Calculated properties

formula & symmetry & method & molar heat capacity at constant volume at 50 K [J/(mol K)] & molar heat capacity at constant volume at 100 K [J/(mol K)] & molar heat capacity at constant volume at 200 K [J/(mol K)] & molar heat capacity at constant volume at 298 K [J/(mol K)] & molar heat capacity at constant volume at 600 K [J/(mol K)] & molar heat capacity at constant volume at 1000 K [J/(mol K)] \\
\hline
SrAu$_2$S$_4$ & I4$_1$/a, no. 88 & r2SCAN meta-GGA & 50.4 & 97.3 & 143.5 & 158.9 & 170.1 & 172.9 \\